CeLi2NdSe4 [P2/m, No. 10] | r²SCAN+rVV10 | net moment without the 4f moments of Nd: 0.00 μB per formula unit